First-principles data

Within r²SCAN, orthorhombic stannous fluoride is found to have a magnetic moment per formula unit of 0.00 μB.
Within r2SCAN+rVV10, BiLa3Te3 [P213, cubic] is found to have a magnetic moment per formula unit of 0.00 μB.
Rh3NiSr4O12 [Im-3m, cubic] was studied in r2SCAN+U, where its magnetic moment per formula unit equals 8.07 μB.
KSi2N3 [P21/c, monoclinic] was studied in HSE06, where its magnetic moment per formula unit equals 0.00 μB.
MgGe3Te4 [R3m, rhombohedral] was studied in r²SCAN, where its magnetic moment per formula unit equals 0.00 μB.
Rh2MnTa [P4/mmm, tetragonal] was studied in LDA (remark: another spin order may be lower), where its magnetic moment per formula unit equals 1.99 μB.
Within r²SCAN, Mo4B [Pmmn, orthorhombic] is found to have a magnetic moment per formula unit of 0.00 μB.
Within r²SCAN, Ti4CrS8 [R-3m, rhombohedral] is found to have a magnetic moment per formula unit of 2.94 μB.
Within r²SCAN, Pd4LaSb12 [Im-3, cubic] is found to have a magnetic moment per formula unit of 0.00 μB.
Within r2SCAN+rVV10, ThCl2F2 [P21/m, monoclinic] is found to have a magnetic moment per formula unit of 0.00 μB.
Within r²SCAN, Au2Al3Si5 [Cmcm] is found to have a magnetic moment per formula unit of 0.00 μB.
Within PBEsol, MoNb2TiO6 [R3, rhombohedral] (remark: another spin order may be lower) is found to have a magnetic moment per formula unit of 1.96 μB.
Li3Bi (lithium bismuthide) [P6/mmm, hexagonal] was studied in r²SCAN, where its magnetic moment per formula unit equals 0.00 μB.
Within r²SCAN, Fe3PtPd2 [Cmmm] is found to have a magnetic moment per formula unit of 10.59 μB.
ZnNiPt2 [I4/mmm, tetragonal] was studied in HSE06, where its magnetic moment per formula unit equals 1.60 μB.
Within r²SCAN, Cu6Pt3Pd [P21/m, monoclinic] is found to have a magnetic moment per formula unit of 0.00 μB.
Zn2InO5B [Pbam, orthorhombic] was studied in r²SCAN, where its magnetic moment per formula unit equals 0.00 μB.
Within PBEsol, MnLa2O4 [I4/mmm, tetragonal] is found to have a magnetic moment per formula unit of 0.00 μB.
AgTi [Pmma, orthorhombic] was studied in HSE03 (remark: another spin order may be lower), where its magnetic moment per formula unit equals 1.49 μB.
MnCuAlSn [P4mm] was studied in PBEsol, where its magnetic moment per formula unit equals 0.00 μB.
Al3Cu5La [Cmcm, orthorhombic] was studied in r²SCAN, where its magnetic moment per formula unit equals 0.00 μB.
Within r2SCAN+U, PuBa2Cs2O6 [C2/m, monoclinic] is found to have a magnetic moment per formula unit of 2.00 μB.
Within r²SCAN, Ga2ZnSiAs4 [I-42m, tetragonal] is found to have a magnetic moment per formula unit of 0.00 μB.
Within r2SCAN+rVV10, In3Cu8Zr [R3m, rhombohedral] is found to have a magnetic moment per formula unit of 0.00 μB.